Simulation summary

We ran spin-polarised G₀W₀@r²SCAN (with r²SCAN+U's spin-orbit coupling added) on calcite-type VBO3 in R-3c (start: r²SCAN) and found that its CBM exchange splitting Δ_ex (G₀W₀/r²SCAN + SOC) is 1.32 eV and its energy of the lowest unoccupied d level above the conduction band minimum (G0W0 on r2SCAN, with SOC) is 0.00 eV.